{"formula": "Dy3Ni13B2", "sg": "P6/mmm, no. 191", "xc": "r2SCAN meta-GGA", "unit cell volume [Å³]": 223.9, "number of formula units Z": 1}
{"formula": "Ga2SeS", "sg": "R3m, no. 160", "xc": "r²SCAN+rVV10", "volume of the unit cell (hexagonal axes) [Å³]": 276.4, "number of formula units Z": 3}
{"formula": "thallium hexachloroplatinate (Tl2PtCl6)", "sg": "Fm-3m, no. 225", "xc": "DFT (PBE)", "cell volume V (Z = 4) [Å³]": 1024, "volume per atom [Å³]": 28.44}
{"formula": "PtCo2", "sg": "Fd-3m, no. 227", "xc": "DFT (PBEsol)", "unit cell volume [Å³]": 288.8, "number of atoms in the cell": 24, "volume per atom [Å³]": 12.03}
{"formula": "VAg5", "sg": "P2/m, no. 10", "xc": "r2SCAN meta-GGA", "volume of the unit cell [Å³]": 103.2, "number of atoms in the cell": 6}
{"formula": "Fe2Co4Pt9Al", "sg": "P4/mmm, no. 123", "xc": "r2SCAN meta-GGA", "unit cell volume (Z = 1) [Å³]": 223.0}
{"formula": "Zn8Si", "sg": "I4/mmm, no. 139", "xc": "r2SCAN meta-GGA", "unit cell volume (Z = 2) [Å³]": 261.5}
{"formula": "Sb2Po2Te", "sg": "P-3m1, no. 164", "xc": "r²SCAN+rVV10", "unit cell volume [Å³]": 172.9, "number of atoms in the cell": 5}
{"formula": "Y2GeSi2", "sg": "Immm, no. 71", "xc": "r2SCAN meta-GGA", "unit cell volume (10 atoms) [Å³]": 207.4}
{"formula": "HfTi2O", "sg": "Cmmm, no. 65", "xc": "LAK", "cell volume [Å³]": 120.4, "number of formula units Z": 2}
{"formula": "Zn2Ge3O8", "sg": "C2/m, no. 12", "xc": "MACE-MPA-0 (machine-learned potential)", "unit-cell volume [Å³]": 283.2, "number of formula units Z": 2}
{"formula": "PdAu2Sn4", "sg": "R-3m, no. 166", "xc": "N12", "cell volume V (hexagonal axes, Z = 3) [Å³]": 479.6, "volume per atom [Å³]": 22.84}
{"formula": "NiAs-type magnesium selenide", "xc": "SCAN", "cell volume [Å³]": 81.41, "number of formula units Z": 2, "volume per atom [Å³]": 20.35}
{"formula": "Hg4ZnS4Te", "sg": "Imm2, no. 44", "xc": "Stillinger-Weber (force field)", "volume of the unit cell [Å³]": 507.3, "number of formula units Z": 2}
{"formula": "PdBi", "sg": "P6_3/mmc, no. 194", "xc": "DFT (PBEsol)", "cell volume V (4 atoms) [Å³]": 88.34}
{"formula": "Rh3Al", "sg": "I4/mmm", "xc": "r2SCAN meta-GGA", "volume of the unit cell [Å³]": 109.3, "number of atoms in the cell": 8}